{"compound": "RbKMg2F6", "space_group": "P4/mmm", "method": "PBE0", "magnetic moment [μB/formula unit]": 0.00}
{"compound": "Fe2As2O7", "space_group": "C2/m", "method": "r2SCAN meta-GGA", "remark": "doubtful: it relaxed to a cell whose proportions differ from the given one's by over 8%; another spin order may be lower", "magnetic moment [μB/formula unit]": 8.01}
{"compound": "Cs2AgNbTe4", "space_group": "Fddd", "method": "r2SCAN+rVV10", "magnetic moment [μB/formula unit]": 0.00}
{"compound": "TaPdPt2", "space_group": "Pmmn", "method": "r2SCAN+rVV10", "magnetic moment [μB/formula unit]": 0.00}